Formula  Symmetry  System  Theory  Result
MnBi3Ag3Se8  R-3m  -  r2SCAN+rVV10  vibrational entropy at 50 K 132 J/(mol K); vibrational entropy at 100 K 310 J/(mol K); vibrational entropy at 200 K 543 J/(mol K); vibrational entropy at 298 K 687 J/(mol K); vibrational entropy at 600 K 945 J/(mol K); vibrational entropy at 1000 K 1136 J/(mol K)
V4CrMn3  P4/mmm  -  DFT (r2SCAN)  E_hull 4 meV atom⁻¹; cohesive energy per atom 4.15 eV atom⁻¹; N(E_F) 0.41 per eV per atom; unenhanced Sommerfeld coefficient γ 7.76 mJ/(mol K²); theoretical density 6.77 g/cm^3
CeH2CP2O6  C2/m  -  r2SCAN+U  vibrational entropy at 50 K 12 J/(mol K); vibrational entropy at 100 K 44 J/(mol K); vibrational entropy at 200 K 114 J/(mol K); vibrational entropy at 298 K 174 J/(mol K); vibrational entropy at 600 K 318 J/(mol K); vibrational entropy at 1000 K 448 J/(mol K)
Ti2ZrHfN4  I4/mmm  -  PBEsol+DMFT  coefficient of the T-linear term in the electronic heat capacity 9.048 mJ/(mol K²)
MnLi2SiO4  Pc  -  r2SCAN+U  vibrational entropy at 50 K 5.6 J/(mol K); vibrational entropy at 100 K 24.0 J/(mol K); vibrational entropy at 200 K 73.6 J/(mol K); vibrational entropy at 298 K 121.6 J/(mol K); vibrational entropy at 600 K 234.4 J/(mol K); vibrational entropy at 1000 K 328.8 J/(mol K)
V2Ta5  I4/mmm  -  PBEsol+DMFT  coefficient of the T-linear term in the electronic heat capacity 28.063 mJ/(mol K²)
Bi6Ag3PtNi2  R-3  +0.5% biaxial strain in the (0001) plane  PBEsol+DMFT  coefficient of the T-linear term in the electronic heat capacity 12.65 mJ/(mol K²)
Sn7Sc3  Cmmm  -  DFT (r2SCAN)  E_hull 44 meV atom⁻¹; cohesive energy per atom 3.87 eV atom⁻¹; N(E_F) 0.36 per eV per atom; unenhanced Sommerfeld coefficient γ 8.4 mJ/(mol K²); theoretical density 6.76 g/cm^3; ΔE_f with SOC -0.382 eV atom⁻¹
TiW3S6Se2  R-3m  -  PBEsol+DMFT  coefficient of the T-linear term in the electronic heat capacity 15.46 mJ/(mol K²)
Rh3CoGa2  P2/m  -  PBEsol+DMFT  coefficient of the T-linear term in the electronic heat capacity 54.096 mJ/(mol K²)
AlRe4Ti5  P4/mmm  -  r2SCAN, harmonic, at constant volume  C_V(298 K) from r2SCAN harmonic phonons 227 J/(mol K)
AlPtMgLi  F-43m  -  DFT (r2SCAN)  E_hull 0.0 meV atom⁻¹; cohesive energy per atom 3.92 eV atom⁻¹; N(E_F) 0.31 per eV per atom; unenhanced Sommerfeld coefficient γ 2.92 mJ/(mol K²); theoretical density 7.07 g/cm^3; ΔE_f with SOC -0.766 eV atom⁻¹
Np2SrF12  I4/mcm  -  DFT (r2SCAN)  vibrational entropy at 50 K 51 J/(mol K); vibrational entropy at 100 K 144 J/(mol K); vibrational entropy at 200 K 308 J/(mol K); vibrational entropy at 298 K 430 J/(mol K); vibrational entropy at 600 K 672 J/(mol K); vibrational entropy at 1000 K 858 J/(mol K)
In5CoTm  P4/mmm  -  DFT (r2SCAN)  E_hull 1 meV atom⁻¹; N(E_F) 0.34 per eV per atom; unenhanced Sommerfeld coefficient γ 5.53 mJ/(mol K²); theoretical density 8.80 g/cm^3
MoCrAs3  C2/m  -  DFT (r2SCAN)  E_hull 88 meV atom⁻¹; cohesive energy per atom 3.78 eV atom⁻¹; N(E_F) 0.45 per eV per atom; unenhanced Sommerfeld coefficient γ 5.30 mJ/(mol K²); theoretical density 7.25 g/cm^3
Pt2Co3V3  Pmmm  -  DFT (r2SCAN)  E_hull 88 meV atom⁻¹; cohesive energy per atom 5.23 eV atom⁻¹; N(E_F) 0.76 per eV per atom; unenhanced Sommerfeld coefficient γ 14.40 mJ/(mol K²); theoretical density 11.66 g/cm^3; ΔE_f with SOC -0.292 eV atom⁻¹
Al3Fe4Ge  P4/mmm  -  PBEsol+DMFT  coefficient of the T-linear term in the electronic heat capacity 37.112 mJ/(mol K²)
HfScLi2N3  P21/m  -  r2SCAN, harmonic  r2SCAN first phonon gap ω_top/ω_bottom (no gap = 1) 1; E_ZPE (r2SCAN) 76.3 meV atom⁻¹; r2SCAN vibrational entropy at 298 K 105.0 J/(mol K)
Pd9AuZn2  P4/mmm  -  DFT (r2SCAN)  E_hull 18 meV atom⁻¹; cohesive energy per atom 3.85 eV atom⁻¹; N(E_F) 0.93 per eV per atom; unenhanced Sommerfeld coefficient γ 26.2 mJ/(mol K²); theoretical density 11.99 g/cm^3; ΔE_f with SOC -0.245 eV atom⁻¹
Al7AuBa2  P-4m2  -  DFT (r2SCAN)  E_hull 35 meV atom⁻¹; cohesive energy per atom 3.62 eV atom⁻¹; N(E_F) 0.36 per eV per atom; unenhanced Sommerfeld coefficient γ 8.5 mJ/(mol K²); theoretical density 4.71 g/cm^3; ΔE_f with SOC -0.363 eV atom⁻¹
RaCrS3  P63/mmc  -  DFT (r2SCAN)  E_hull 55 meV atom⁻¹; cohesive energy per atom 4.18 eV atom⁻¹; N(E_F) 0.99 per eV per atom; unenhanced Sommerfeld coefficient γ 11.70 mJ/(mol K²); theoretical density 5.39 g/cm^3; ΔE_f with SOC -1.421 eV atom⁻¹
Ag2RhAu  Cmmm  -  PBEsol+DMFT  coefficient of the T-linear term in the electronic heat capacity 15.408 mJ/(mol K²)
TiNi4Ir  F-43m  -  DFT (r2SCAN)  E_hull 82 meV atom⁻¹; cohesive energy per atom 5.38 eV atom⁻¹; N(E_F) 0.72 per eV per atom; unenhanced Sommerfeld coefficient γ 10.14 mJ/(mol K²); theoretical density 11.13 g/cm^3; ΔE_f with SOC -0.314 eV atom⁻¹
CaIr2Ge2  I4/mmm  -  DFT (r2SCAN)  specific heat c at T = 300 K 0.210 kJ/(kg K); electronic heat capacity 1.0 J/(mol K)
TlAu3Cs3  C2/m  -  DFT (r2SCAN)  E_hull 30 meV atom⁻¹; cohesive energy per atom 2.36 eV atom⁻¹; N(E_F) 0.27 per eV per atom; unenhanced Sommerfeld coefficient γ 4.48 mJ/(mol K²); theoretical density 7.55 g/cm^3; ΔE_f with SOC -0.277 eV atom⁻¹
Al5Ni2La4  P2/m  -  DFT (r2SCAN)  E_hull 237 meV atom⁻¹; cohesive energy per atom 4.21 eV atom⁻¹; N(E_F) 0.71 per eV per atom; unenhanced Sommerfeld coefficient γ 18.5 mJ/(mol K²); theoretical density 5.13 g/cm^3
RuAl5  P-3m1  -  PBEsol+DMFT  coefficient of the T-linear term in the electronic heat capacity 6.762 mJ/(mol K²)
AlZnCu2Sr2  Ibam  -  DFT (r2SCAN)  E_hull 92 meV atom⁻¹; cohesive energy per atom 2.89 eV atom⁻¹; N(E_F) 0.69 per eV per atom; unenhanced Sommerfeld coefficient γ 9.84 mJ/(mol K²); theoretical density 4.56 g/cm^3
GaTiCu2  Fm-3m  -  DFT (r2SCAN)  E_hull 19 meV atom⁻¹; cohesive energy per atom 4.09 eV atom⁻¹; N(E_F) 0.39 per eV per atom; unenhanced Sommerfeld coefficient γ 3.68 mJ/(mol K²); theoretical density 7.67 g/cm^3
MgCu2SnTe4  I-42m  -  PET-OMAD-S (machine-learned potential)  minimum optical phonon frequency ω_min at the Γ point (imaginary modes negative) 40.94 cm-1; average linear thermal expansion coefficient at 300 K 6.489 ppm/°C; Grüneisen coefficient at a temperature of 300 K 0.664; isobaric heat capacity C_p at T = 300 K 192.64 J/(mol K); entropy at 298.15 K 339.68 J/(mol K)
Al2Pt2NiMnTi2  P-4m2  -  DFT (r2SCAN)  E_hull 41 meV atom⁻¹; cohesive energy per atom 5.26 eV atom⁻¹; N(E_F) 0.41 per eV per atom; unenhanced Sommerfeld coefficient γ 7.68 mJ/(mol K²); theoretical density 9.87 g/cm^3; ΔE_f with SOC -0.781 eV atom⁻¹
YSeO3F  P21/c  -  DFT (r2SCAN)  heat capacity at 50 K and constant volume 20.4 J/(mol K); heat capacity at 100 K and constant volume 55.2 J/(mol K); heat capacity at 200 K and constant volume 96.6 J/(mol K); heat capacity at 298 K and constant volume 117.6 J/(mol K); heat capacity at 600 K and constant volume 139.2 J/(mol K); heat capacity at 1000 K and constant volume 145.8 J/(mol K)